Calculated properties

Q: What does r²SCAN with HSE06 band edges give for La on Sr's site in Sr2InTaO6 [P21/c] (in the growth that favours it most)?
A: The defect formation energy at mid-gap is -0.52 eV.

Task: estimate the r²SCAN shifted to the HSE06 gap result for Y<sub>2</sub>AgAuO<sub>4</sub> [P-6m2].
Answer: refractive index extrapolated to infinite wavelength 2.17, electronic dielectric constant 4.73, 589 nm refractive index 2.27, long-wavelength Δn 0.103, Δn(589 nm) 0.149 and Abbe number 15

Q: What does r²SCAN+U give for BaSrMnWO6 [F-43m]?
A: The highest spin moment in any atom-centred sphere is 4.20 Bohr magnetons.

Q: What does DFT (r2SCAN) give for CrFeP [Pnma]?
A: The root-mean-square displacement of Cr along one axis at 298 K is 0.061 Å, the root-mean-square displacement of Fe along one axis at 298 K is 0.051 Å and the root-mean-square displacement of P along one axis at 298 K is 0.055 Å.

Q: What does DFT (r2SCAN) give for a (112)-oriented ThIr<sub>2</sub>Ge<sub>2</sub> surface [P4/nmm]?
A: The surface energy per unit area is 1.40 J m⁻².

Task: estimate the PET-MAD-S 1.6 (machine-learned potential) result for RaMgBiH [P3m1].
Answer: bulk modulus 35 GPa

Task: estimate the r²SCAN+rVV10 result for KAs<sub>2</sub>Se<sub>4</sub> [P-1].
Answer: E above hull 0.0 meV atom⁻¹, atomisation energy per atom 3.01 eV per atom and ρ 4.48 g cm⁻³

Q: What does HSE06+SOC give for electrons in GaOF [P41212]?
A: The Seebeck coefficient α for a doping density of 1e+18/cm³ at 900 K is -511 uV/K, the Seebeck coefficient α for a doping density of 1e+19/cm³ at 900 K is -315 uV/K and the Seebeck coefficient α for a doping density of 1e+20/cm³ at 900 K is -137 uV/K.

Task: estimate the DFT (r2SCAN) result for Fe2CoGe [P4/mmm] (-1% biaxial strain in the (100) plane).
Answer: electronic density of states near the Fermi level (within about 0.2 eV) 0.647 states/eV per atom, average Fermi velocity 4.193 10⁵ m/s, spin polarization around the Fermi energy -46.90 %, largest single-site spin moment (m<sub>max</sub>) 2.894 Bohr magnetons, E<sub>strain</sub> 1.521 meV atom⁻¹ and average in-plane stress (σ<sub>xx</sub> + σ<sub>yy</sub>)/2 (tensile > 0) -1.900 GPa

Q: What does DFT (r2SCAN) give for Nb<sub>4</sub>InC<sub>2</sub>Sb [P-6m2]?
A: The CIE L* is 77, the a* value is 2, the CIELAB b* (+ yellow, − blue) is -1 and the CIE 1976 a,b chroma is 2.

Q: What does HISS give for Ba<sub>2</sub>MnNiAs<sub>2</sub>N [P1] (up-up-down magnetic order)?
A: The computed band-gap energy is 0.00 eV.

Task: estimate the DFT (r2SCAN) result for K4BN2Cl [P63/mmc].
Answer: volume per atom 28.2 Å³ per atom

Task: estimate the hybrid DFT (HSE06) result for NiFeO(PO<sub>4</sub>) [Pnma].
Answer: electronic dielectric constant 3.84, refractive index n 1.96, Δn 0.178, normal-incidence reflectance below the band gap 0.105 and electronic polarisability 10.0 Å³ per formula unit

Task: estimate the DFT (r2SCAN) result for Ca<sub>2</sub>RuSi<sub>2</sub> [C2/m].
Answer: free-carrier plasma frequency 2.79 eV, RMS Fermi velocity 3.69 ×10⁵ m/s, bulk resistivity × electron mean free path 24.6 ×10⁻¹⁶ Ω m², minimum plasma frequency 2.16 eV, maximum plasma energy ħω_p 3.43 eV and ρ × λ (best axis) 16.9 ×10⁻¹⁶ Ω m²

Task: estimate the DFT (LDA) result for La3YO [Pm-3m] (at 2 GPa).
Answer: lowest q = 0 optical phonon frequency ν<sub>opt</sub> (minus sign if imaginary) 91.02 cm-1

Q: What does DFT (r2SCAN) give for ZrTiCu<sub>4</sub> [P4/mmm]?
A: The Re(ε) at 633 nm is 0.81 and the imaginary dielectric function ε<sub>2</sub>(633 nm) is 22.

Q: What does r²SCAN+SOC give for ThCo5 [P6/mmm]?
A: The MAE per unit volume is 4.19 MJ/m³, the magnetocrystalline anisotropy energy is 0.44 meV per magnetic atom, the magnetic anisotropy field H<sub>K</sub> is 11 T, the magnetic hardness parameter is 2.39, the BH_max limit is 183 kJ/m³ and the spin-only magnetisation is 0.96 T.
In experiments on it, the magnetic anisotropy constant is 2.6 MJ/m³ (298 K) and the saturation moment per atom is 0.783 μB (0 K).

Task: estimate the r²SCAN shifted to the HSE06 gap result for KCdAsF<sub>6</sub> [P312].
Answer: lowest photon energy with direct absorption coefficient α<sub>dir</sub> ≥ 1 μm⁻¹ 5.67 eV, computed absorption onset energy minus bandgap 0.03 eV, lowest photon energy with direct absorption coefficient α<sub>dir</sub> ≥ 10 μm⁻¹ 5.67 eV, linear absorption coefficient (direct transitions, 589 nm) 0.00 per μm and photovoltaic efficiency limit of a 0.5 μm film from direct optical transitions 0.0 %

Q: What does DFT (r2SCAN) give for Mg4In2N [I41/amd]?
A: The partial DOS of In 5s states at E<sub>F</sub> per eV and In atom is 0.022, the partial DOS of In 5p states at E<sub>F</sub> per eV and In atom is 0.33 and the partial DOS of N 2p states at E<sub>F</sub> per eV and N atom is 0.062.

Task: estimate the GW (G0W0@r²SCAN) result for Mg3CdSe4 [P-43m].
Answer: computed E<sub>g</sub> (direct) 3.79 eV, spectral weight of the quasiparticle peak at the VBM 0.78, QP weight at the CBM 0.82, computed band gap with SOC 3.67 eV and computed direct band gap with SOC 3.67 eV

Task: estimate the DFT (r2SCAN) result for thallous molybdate [C2].
Answer: P<sub>sp</sub> 4.2 μC cm⁻², upper bound on the polarization switching barrier 9.2 meV atom⁻¹, upper bound on the polar well depth 9.2 meV atom⁻¹ and total-energy difference E(nonpolar reference) − E(polar) 9.2 meV atom⁻¹

Task: estimate the the study of a defect (r²SCAN, along one configuration coordinate) result for substitutional Sb on the Te site (Sb<sub>Te</sub>) in tellurium pentoxide [P2<sub>1</sub>].
Answer: Huang-Rhys factor of the defect 27.9 and RT width of the acceptor PL band 0.672 eV

Task: estimate the DFT (r2SCAN) result for Pd8SnP2 [C2/m].
Answer: CIE L* 78, a* value -2, CIELAB b* (+ yellow, − blue) 6 and CIE 1976 a,b chroma 6

Task: estimate the DFT (r2SCAN) result for Fr<sub>2</sub>PuO<sub>4</sub> [I4/mmm].
Answer: E above hull 0.0 meV atom⁻¹, ρ 8.32 g cm⁻³ and heat of formation with spin-orbit effects included -2.455 eV per atom